DFT results

Formula & Symmetry & Case & Method & Remark & Result \\
\hline
LiScC & F-43m & -1% uniaxial strain along [111] & DFT-PBEsol & - & lowest optical phonon at the zone centre (negative if imaginary) 465.1 cm⁻¹ \\
amorphous Si59Y34Al7 oxide & - & - & DFT-HSE06 & a learned potential made the glass & calculated gap with tail states 5.859 eV \\
Ti$_3$NbN$_4$ & No. 221 & - & DFT-r2SCAN & - & highest phonon frequency 645 cm-1; mean phonon frequency 363 cm-1; Debye temperature of the mean phonon frequency 697 K; widest phonon gap 206 cm-1; zero point energy 67.5 meV/atom; isochoric specific heat at 298 K 0.518 J/(g K) \\
Ti$_4$MnIr & - & (110)-cut slab, roughly 8 Å in thickness, outermost Ir sites occupied by Pt & DFT-r2SCAN & - & density of states within about 0.2 eV of the Fermi level 0.886 states/eV per atom \\